Simulation summary

compound, space group, system, method, result
Na4UO5, I4/m, at 300 K, r2SCAN, lattice thermal conductivity (kL) 5.1 W m⁻¹ K⁻¹; lattice thermal conductivity without isotope scattering 5.1 W m⁻¹ K⁻¹; phonon thermal conductivity κph in grains of size 100 nm 3.4 W m⁻¹ K⁻¹; thermal diffusivity due to phonons 1.9 mm²/s; constant-volume heat capacity 2.67 MJ/(m³ K); heat-capacity-weighted anharmonic linewidth (% of frequency) 3.1
Sr4CaF10, I4/m, at 300 K, r2SCAN, κL along a 4.8 W m⁻¹ K⁻¹; lattice thermal conductivity along [010] 4.8 W m⁻¹ K⁻¹; c-axis lattice thermal conductivity 5.2 W m⁻¹ K⁻¹
CuCrHfS4, Cm, at 600 K, r2SCAN, κL along a 1.3 W m⁻¹ K⁻¹; lattice thermal conductivity along [010] 2.7 W m⁻¹ K⁻¹; c-axis lattice thermal conductivity 2.0 W m⁻¹ K⁻¹
Li4P2O7 (tetralithium pyrophosphate), P-1, 300 K, r2SCAN, κL along a 5.9 W m⁻¹ K⁻¹; lattice thermal conductivity along [010] 5.4 W m⁻¹ K⁻¹; c-axis lattice thermal conductivity 6.1 W m⁻¹ K⁻¹